Calculated properties

With DFT (r2SCAN), we obtain for a-Ta-Si (26 at.% Si, balance Ta) (remark: a learned potential made the glass; this method failed its lab check) a total thermal conductivity at 300 K of 4.28 W/(m K), an electronic thermal conductivity at 300 K of 3.81 W/(m K) and a vibrational thermal conductivity at 300 K of 0.47 W/(m K). With DFT (r2SCAN), we obtain for amorphous Mo72Ni16Nb12 (remark: a learned potential made the glass; some cells are partly ordered; this method failed its lab check) a total thermal conductivity at 300 K of 7.41 W/(m K), an electronic thermal conductivity at 300 K of 6.57 W/(m K) and a vibrational thermal conductivity at 300 K of 0.83 W/(m K). Calculations on melt-quenched amorphous Ta3N with DFT (r2SCAN) (remark: a learned potential made the glass; some cells are partly ordered; this method failed its lab check) yield a total thermal conductivity at 300 K of 4.17 W/(m K), an electronic thermal conductivity at 300 K of 3.67 W/(m K) and a vibrational thermal conductivity at 300 K of 0.50 W/(m K). Calculations on a-Zr-Ni (38 at.% Ni, balance Zr) with DFT (r2SCAN) (remark: a learned potential made the glass; this method failed its lab check) yield a total thermal conductivity at 300 K of 4.95 W/(m K), an electronic thermal conductivity at 300 K of 4.35 W/(m K) and a vibrational thermal conductivity at 300 K of 0.60 W/(m K). With DFT (r2SCAN), we obtain for amorphous Zr79Nb21 (remark: a learned potential made the glass; some cells are partly ordered; this method failed its lab check) a total thermal conductivity at 300 K of 6.04 W/(m K), an electronic thermal conductivity at 300 K of 5.42 W/(m K) and a vibrational thermal conductivity at 300 K of 0.62 W/(m K).